## InSn2Bi (P4/mmm)
r²SCAN+rVV10 results
partial DOS of In 5s states at EF per eV and In atom: 0.14
partial DOS of In 5p states at EF per eV and In atom: 0.32
partial DOS of Sn 5s states at EF per eV and Sn atom: 0.077
partial DOS of Sn 5p states at EF per eV and Sn atom: 0.46
partial DOS of Bi 6s states at EF per eV and Bi atom: 0.031
partial DOS of Bi 6p states at EF per eV and Bi atom: 0.52

## RhNi2Ti3 (P4/mmm)
r2SCAN results
partial DOS of Ti 3d states at EF per eV and Ti atom: 0.99
partial DOS of Ni 3d states at EF per eV and Ni atom: 0.54
partial DOS of Rh 4d states at EF per eV and Rh atom: 0.49

## GaYCa (Pnma)
r2SCAN results
partial DOS of Ca 3d states at EF per eV and Ca atom: 0.060
partial DOS of Y 4d states at EF per eV and Y atom: 0.11
partial DOS of Ga 4s states at EF per eV and Ga atom: 0.001
partial DOS of Ga 4p states at EF per eV and Ga atom: 0.046

## Sn2CoY8 (C2/m)
r2SCAN results
partial DOS of Y 4d states at EF per eV and Y atom: 0.57
partial DOS of Co 3d states at EF per eV and Co atom: 0.11
partial DOS of Sn 5s states at EF per eV and Sn atom: 0.011
partial DOS of Sn 5p states at EF per eV and Sn atom: 0.19

## Ca3CuIn3Ge2 (P-62m)
r2SCAN results
partial DOS of Ca 3d states at EF per eV and Ca atom: 0.14
partial DOS of Cu 3d states at EF per eV and Cu atom: 0.065
partial DOS of In 5s states at EF per eV and In atom: 0.069
partial DOS of In 5p states at EF per eV and In atom: 0.17
partial DOS of Ge 4s states at EF per eV and Ge atom: 0.029
partial DOS of Ge 4p states at EF per eV and Ge atom: 0.20

## PaHTeBr (R3m)
r²SCAN+rVV10 results
partial DOS of Pa 6d states at EF per eV and Pa atom: 0.14
partial DOS of Pa 5f states at EF per eV and Pa atom: 1.93
partial DOS of H 1s states at EF per eV and H atom: 0.00
partial DOS of Te 5s states at EF per eV and Te atom: 0.005
partial DOS of Te 5p states at EF per eV and Te atom: 0.066
partial DOS of Br 4p states at EF per eV and Br atom: 0.030

## La2Ir4AlGe3 (P-4m2)
r2SCAN results
partial DOS of La 5d states at EF per eV and La atom: 0.84
partial DOS of La 4f states at EF per eV and La atom: 0.11
partial DOS of Ir 5d states at EF per eV and Ir atom: 0.51
partial DOS of Al 3p states at EF per eV and Al atom: 0.56
partial DOS of Ge 4s states at EF per eV and Ge atom: 0.039
partial DOS of Ge 4p states at EF per eV and Ge atom: 0.45

## SnPdSb (P2_1/c)
r2SCAN results
partial DOS of Pd 4d states at EF per eV and Pd atom: 0.11
partial DOS of Sn 5s states at EF per eV and Sn atom: 0.045
partial DOS of Sn 5p states at EF per eV and Sn atom: 0.16
partial DOS of Sb 5s states at EF per eV and Sb atom: 0.035
partial DOS of Sb 5p states at EF per eV and Sb atom: 0.21

## HfNiON (P2_1/m)
r2SCAN results
partial DOS of Ni 3d states at EF per eV and Ni atom: 0.61
partial DOS of Hf 5d states at EF per eV and Hf atom: 0.092
partial DOS of O 2p states at EF per eV and O atom: 0.024
partial DOS of N 2p states at EF per eV and N atom: 0.21

## MnFe2Si (P4/mmm)
r2SCAN results
partial DOS of Fe 3d states at EF per eV and Fe atom: 0.32
partial DOS of Mn 3d states at EF per eV and Mn atom: 0.38
partial DOS of Si 3p states at EF per eV and Si atom: 0.094

## InCu2Mg2 (C2/m)
r2SCAN results
partial DOS of Cu 3d states at EF per eV and Cu atom: 0.065
partial DOS of In 5s states at EF per eV and In atom: 0.050
partial DOS of In 5p states at EF per eV and In atom: 0.47

## Ag7SeS2F2 (Imm2)
r2SCAN results
partial DOS of Ag 4d states at EF per eV and Ag atom: 0.16
partial DOS of Se 4p states at EF per eV and Se atom: 0.49
partial DOS of S 3p states at EF per eV and S atom: 0.61
partial DOS of F 2p states at EF per eV and F atom: 0.074

## Sn4Pd8Sc3Y (R-3m)
r2SCAN results
partial DOS of Y 4d states at EF per eV and Y atom: 0.50
partial DOS of Sc 3d states at EF per eV and Sc atom: 0.59
partial DOS of Pd 4d states at EF per eV and Pd atom: 0.24
partial DOS of Sn 5s states at EF per eV and Sn atom: 0.035
partial DOS of Sn 5p states at EF per eV and Sn atom: 0.46

## Ti2Ge (P4/nmm)
r2SCAN results
partial DOS of Ti 3d states at EF per eV and Ti atom: 0.90
partial DOS of Ge 4s states at EF per eV and Ge atom: 0.003
partial DOS of Ge 4p states at EF per eV and Ge atom: 0.082

## FeCo14Zn (Amm2)
r2SCAN results
partial DOS of Fe 3d states at EF per eV and Fe atom: 0.38
partial DOS of Co 3d states at EF per eV and Co atom: 0.75
partial DOS of Zn 3d states at EF per eV and Zn atom: 0.027

## Be3Ni2Lu (P6/mmm)
r2SCAN results
partial DOS of Lu 5d states at EF per eV and Lu atom: 0.56
partial DOS of Lu 4f states at EF per eV and Lu atom: 0.006
partial DOS of Ni 3d states at EF per eV and Ni atom: 0.42

## Pt2TmB (P6_222)
r2SCAN results
partial DOS of Tm 5d states at EF per eV and Tm atom: 0.38
partial DOS of Pt 5d states at EF per eV and Pt atom: 0.072
partial DOS of B 2p states at EF per eV and B atom: 0.10

## GaCuIrFe (F-43m)
r2SCAN results
partial DOS of Fe 3d states at EF per eV and Fe atom: 0.81
partial DOS of Ir 5d states at EF per eV and Ir atom: 0.48
partial DOS of Cu 3d states at EF per eV and Cu atom: 0.19
partial DOS of Ga 4s states at EF per eV and Ga atom: 0.030
partial DOS of Ga 4p states at EF per eV and Ga atom: 0.32

## Ga9Ru5Y2 (I4/mmm)
r2SCAN results
partial DOS of Y 4d states at EF per eV and Y atom: 0.16
partial DOS of Ru 4d states at EF per eV and Ru atom: 0.35
partial DOS of Ga 4s states at EF per eV and Ga atom: 0.007
partial DOS of Ga 4p states at EF per eV and Ga atom: 0.074

## In4Mg2Ba3 (C2/m)
r2SCAN results
partial DOS of Ba 5d states at EF per eV and Ba atom: 0.68
partial DOS of In 5s states at EF per eV and In atom: 0.022
partial DOS of In 5p states at EF per eV and In atom: 0.85

## Zn16CuY2 (R3m)
r2SCAN results
partial DOS of Y 4d states at EF per eV and Y atom: 0.85
partial DOS of Cu 3d states at EF per eV and Cu atom: 0.068
partial DOS of Zn 3d states at EF per eV and Zn atom: 0.007

## Rh4Zn2SnSi (P4/mmm)
r2SCAN results
partial DOS of Rh 4d states at EF per eV and Rh atom: 0.35
partial DOS of Zn 3d states at EF per eV and Zn atom: 0.009
partial DOS of Sn 5s states at EF per eV and Sn atom: 0.027
partial DOS of Sn 5p states at EF per eV and Sn atom: 0.22
partial DOS of Si 3p states at EF per eV and Si atom: 0.17

## PtLa2NaO6 (P2_1/c)
r2SCAN results
partial DOS of La 5d states at EF per eV and La atom: 0.066
partial DOS of La 4f states at EF per eV and La atom: 0.020
partial DOS of Pt 5d states at EF per eV and Pt atom: 1.14
partial DOS of O 2p states at EF per eV and O atom: 0.29

## La2Rh2Ga (Cmce)
r2SCAN results
partial DOS of La 5d states at EF per eV and La atom: 0.95
partial DOS of La 4f states at EF per eV and La atom: 0.11
partial DOS of Rh 4d states at EF per eV and Rh atom: 0.41
partial DOS of Ga 4s states at EF per eV and Ga atom: 0.051
partial DOS of Ga 4p states at EF per eV and Ga atom: 0.76